First-principles data

| Crystal | Method | Remark | Vibrational entropy at 300 K [k_B per atom] | Zero-point energy [meV/atom] |
|---|---|---|---|---|
| glassy yttrium aluminum zirconium hafnium oxynitride (Al/(Y+Al+Zr+Hf) = 0.11, Zr/(Y+Al+Zr+Hf) = 0.1, Hf/(Y+Al+Zr+Hf) = 0.09, N/(N+O) = 0.12) | r²SCAN+rVV10 | a learned potential made the glass | 2.48 | 63.7 |
| glassy Zn0.71Ga0.15W0.14O1.35 | r²SCAN+rVV10 | a learned potential made the glass | 2.74 | 63.6 |